DFT results

formula	symmetry	theory	result
Nb₅Se₄	I4/m, tetragonal	r2SCAN+rVV10	unit cell volume 337.1 Å³; number of atoms in the cell 18
Al₃Be₂Mg₂Li₃S₁₀	P2₁, monoclinic	r²SCAN	cell volume (Z = 2) 774.0 Å³
Fe₄LaSb₁₂	Im3̄, cubic	PBE+U	volume of the conventional unit cell (Z = 2) 851.4 Å³; volume per atom 25.04 Å³
Ru₂ScKO₆	Amm2, orthorhombic	MACE-MPA-0 (machine-learned potential)	volume of the unit cell (Z = 2) 251.7 Å³
CdAg₂SiSTe₃	Cm, monoclinic	PBEsol+U	unit-cell volume (16 atoms) 447.4 Å³
BaFeCoAs2	I-4m2	r²SCAN	volume of the unit cell (10 atoms) 207.6 Å³
NiAs-type PtSn	P63/mmc	PBEsol	volume of the unit cell (4 atoms) 80.17 Å³; volume per atom 20.04 Å³
SnSrBaGe	C2, monoclinic	r²SCAN	cell volume V 274.8 Å³; number of formula units Z 2; volume per atom 34.35 Å³
hexagonal ReB₂	-	r²SCAN	unit-cell volume 54.42 Å³; number of atoms in the cell 6
TaYO₄	Pmn2₁, orthorhombic	HSE06	conventional cell volume (12 atoms) 152.9 Å³; volume per atom 12.75 Å³
ZnHfMoO6	P-421m	r²SCAN	cell volume (18 atoms) 207.9 Å³; volume per atom 11.55 Å³
Pd₂CoFeP₂	P4̄m2, tetragonal	HSE06	unit cell volume (Z = 1) 73.48 Å³
NaBiIn2Cl6	P21/c	r2SCAN+rVV10	volume of the conventional unit cell (Z = 2) 567.4 Å³
Pt₂KGe	I4/mcm, tetragonal	r²SCAN	unit cell volume 865.6 Å³; number of atoms in the cell 32
Cd₂OSe	I4̄2d, tetragonal	HSE06	unit cell volume (16 atoms) 348.8 Å³
Sr3Ce3NpN8	R-3m	r²SCAN	unit cell volume (hexagonal axes, 45 atoms) 795.6 Å³